First-principles data

MgAl2Se2Te2 (C2) by SCAN → formation energy per atom -0.88 eV atom⁻¹
Ti3MnIr4 (P4/mmm) by r2SCAN → Mn spin moment magnitude (with SOC) 3.96 μ_B, Ir spin moment magnitude (with SOC) 0.39 μ_B, total spin moment M_spin with spin–orbit coupling (SOC) 5.80 μB per formula unit